Simulation summary

Ac2SnAt2 in R-3m; r2SCAN+rVV10; hole effective mass in the ab plane 0.99 mₑ; hole eff. mass (c direction) 11 mₑ
CaSnO3 in C2/c, No. 15; DFT-r2SCAN; effective mass of holes in the [101] direction 1.2 mₑ; hole effective mass along the b axis 2.7 mₑ; effective mass of holes in the [10−1] direction 9.0 mₑ
Ba2OS in Pmn21, No. 31; r2SCAN+rVV10; hole effective mass along [100] 0.50 mₑ; hole effective mass along the b axis 1.4 mₑ; hole eff. mass (c direction) 7.3 mₑ
Sr3LaZnRuO8 in Amm2, No. 38; DFT-r2SCAN; hole effective mass along the b axis 2.1 mₑ; hole eff. mass (c direction) 2.5 mₑ; hole effective mass along [100] 5.9 mₑ
Cs3Cr2I9 in R-3c, No. 167; r2SCAN+U+rVV10; hole effective mass in the ab plane 0.94 mₑ; hole eff. mass (c direction) 1.6 mₑ
Ba(OH)Cl in Pnma; DFT-r2SCAN; hole eff. mass (c direction) 2.2 mₑ; hole effective mass along the b axis 2.4 mₑ; hole effective mass along [100] 5.3 mₑ
orthorhombic BaI2; r2SCAN+rVV10; hole effective mass along the b axis 1.3 mₑ; hole effective mass along [100] 1.3 mₑ; hole eff. mass (c direction) 3.3 mₑ
TbYNBr3 in C2/m, No. 12; r2SCAN+rVV10; hole effective mass along the b axis 0.90 mₑ